Within r²SCAN, Cu4TiGeSe6 (Cm, #8) is found to have an average distance between Se and its 4 nearest neighbours of 2.414 Å.